[r²SCAN] BaPtZn2Ge (space group I4mm): phonon-limited basal-plane resistivity at room temperature = 30.59 μΩ-cm, ρ_c (phonon-limited, 300 K) = 18.23 μΩ-cm, total EPC strength λ = 0.415, electron mean free path (EMFP) at room temperature = 9.124 nm
[r2SCAN + spin-orbit coupling] tetragonal YBi₂O₄Cl (space group P4/mmm), n-type carriers: peak relaxation-time-normalized power factor at room temperature = 2.4 ×10¹⁰ W/(m K² s), peak relaxation-time-normalized power factor at 600 K = 6.6 ×10¹⁰ W/(m K² s), peak relaxation-time-normalized power factor at 900 K = 12 ×10¹⁰ W/(m K² s)
[r2SCAN+rVV10] bcc W(110)/CoAl(110) stack, fit 3: ideal work of separation = 4.91 J/m², smallest cross-interface atomic separation = 2.42 Å, contact potential difference = -0.186 eV
[r2SCAN+rVV10] IrSi(010)/SiC(111)B (F4̄3m) stack: smallest cross-interface atomic separation = 1.87 Å, interface dipole potential step ΔV = -1.12 eV
[r²SCAN] tetragonal CaCoN(102) surface (space group P4₂/mmc): E_surf = 1.46 J/m²
[HSE06] hexagonal TcAlC₂ (space group P6₃/mmc): computed E_g = 0.37 eV
[G0W0 from r2SCAN (with r2SCAN's spin-orbit coupling added)] tetragonal Zn₂GeSiP₄ (space group I4̄): computed min. direct gap (G0W0, incl. SOC) = 2.16 eV, computed direct QP gap minus fundamental QP gap (G_0W_0, SOC included) = 0.12 eV
[r²SCAN] rhombohedral Y₃Ni₇Cu₂ (space group R3̄m): main component V_zz of the EFG tensor at Cu = -4.39 ×10²¹ V/m², EFG asymmetry (Cu) = 0.00, Cu quadrupolar coupling constant C_Q (absolute value) = 23.4 MHz, highest pure quadrupole resonance frequency of copper = 11.7 MHz
[PET-OMat-S (machine-learned potential)] monoclinic WMoPAs₃ (space group Cm): lowest optical phonon frequency at Γ (imaginary shown as negative) = 134.3 cm^-1
[OFR2] orthorhombic Al₂Sn₂Se₃S (space group Fmm2), [010] axis strained uniaxially by -4.5%: density of electronic states g(E) within roughly 0.2 eV on either side of the Fermi level = 0.231 states/eV per atom, strain energy = 5.483 meV/atom, uniaxial stress (tension positive) = -1.883 GPa
[r²SCAN] monoclinic La₃Pt₂Ga₄ (space group C2/m): La 5d electron count per atom (filled states) = 2.0, La 5d-band center vs. E_F (occupied states) = -2.27 eV, La 4f electron count per atom (filled states) = 0.2, La 4f-band center vs. E_F (occupied states) = -1.63 eV, Pt 5d electron count per atom (filled states) = 8.9, Pt 5d-band center vs. E_F (occupied states) = -3.52 eV
[r²SCAN] monoclinic lutetium hafnate (space group C2/m): average Bader charge of Lu = 2.23 e, average Bader charge of Hf = 2.63 e, average Bader charge of O = -1.39 e
[r²SCAN] Magnéli phase V₅O₉(102̄) surface, terminated by half a layer of O over 2 O and O: E_surf = 0.93 J/m²
[r²SCAN] tetragonal CoNiCuAl₃ (space group P4mm) (remark: doubtful: it includes the strain energy of another functional's geometry): formation energy = -0.52 eV atom⁻¹
[HSE06] monoclinic La₂CuCoO₆ (space group P2₁/c): max abs(m) in Co atomic spheres = 2.96 Bohr magnetons, max abs(m) in Cu atomic spheres = 1.01 Bohr magnetons
[r²SCAN] rhombohedral Zr₃NbC₄ (space group R3̄m): V/N = 12.6 Å^3/atom
[r²SCAN] MoB6O12 (space group R-3): volumetric mass density = 2.92 g cm⁻³, formation energy with respect to competing phases = 71 meV/atom, crystal binding energy relative to isolated atoms = 6.42 eV atom⁻¹
[r²SCAN] orthorhombic Ni₄AuGa₃ (space group Cmmm): bulk modulus B_0 = 178 GPa
[r²SCAN] rhombohedral RuCuBi₂O₆ (space group R3), at a pressure of 4 GPa (remark: not the ground state; doubtful): lowest optical phonon frequency at Γ (imaginary shown as negative) = 92.96 cm^-1
[r²SCAN] Mg2Ag3Ge (space group P63/mmc): ρλ figure of merit along the worst transport axis = 25.1 ×10⁻¹⁶ Ω m²
[r2SCAN+rVV10 shifted to the HSE06 gap] Na5AtBr4 (space group C2/m): threshold energy for direct absorption of 1 per micrometer = 4.44 eV, computed absorption threshold measured from the band-gap energy = 0.60 eV, threshold energy for direct absorption of 10 per micrometer = 5.68 eV, absorption coefficient at 589 nm from direct transitions = 0.00 per μm, ideal solar conversion efficiency of a 0.5 micron thick PV cell without phonon-assisted absorption = 0.0 %
[r²SCAN] Mg5ZnGa (space group P4/mmm): formation energy = -0.01 eV atom⁻¹
[HSE06] cubic yttria (space group Ia3̄), (Si_Y–V_Y) defect complex (remark: the host may rearrange around Si_Y–v_Y(-4); Si_Y–v_Y(-4) may not be converged): metastable (3−/4−) charge transition level above the VBM = 5.02 eV, metastable (3−/4−) charge transition level below the CBM = 0.64 eV
[HSE06 + spin-orbit coupling] cubic thorium(IV) phosphide (space group I4̄3d), n-type carriers: peak thermoelectric power factor per relaxation time at 900 K for a thermopower magnitude of 100 μV/K or more = 20 ×10¹⁰ W/(m K² s)